DFT results

Within DFT-r2SCAN, Ag3La2Ca (P4/mmm, No. 123) is found to have a Re ε_r at 633 nm wavelength of -4.9 and an imaginary permittivity ε″ at 633 nm of 10.